According to r²SCAN+DMFT at 600 K with J = 0.84 eV and a fixed double counting, Mn2NbSn [Fm-3m] (j: 0.84, double counting: fixed, bands: r2scan, kelvin: 600) has a magnetic-ion share of the DMFT DOS at the gap edge where that share is smaller (0 if gapless or if a wide band sets the gap) of 0.00 %. According to r²SCAN+DMFT at 600 K, Ba2Ru3O10 [C2/m] has a magnetic-ion share of the DMFT DOS at the gap edge where that share is smaller (0 if gapless or if a wide band sets the gap) of 0.00 %. According to r²SCAN+DMFT at 600 K with a fixed double counting, MnFe6Ge6 [P6/mmm] has a magnetic-ion share of the DMFT DOS at the gap edge where that share is smaller (0 if gapless or if a wide band sets the gap) of 0.00 % and an average long-lived magnetic moment of the Mn atoms from DMFT of 3.61 μB. At the PBEsol+DMFT at 600 K with a fixed double counting level, Ca2La2NiTi2N6 [I4/mmm] (double counting: fixed, bands: pbesol, kelvin: 600) shows a magnetic-ion share of the DMFT DOS at the gap edge where that share is smaller (0 if gapless or if a wide band sets the gap) of 0.00 %.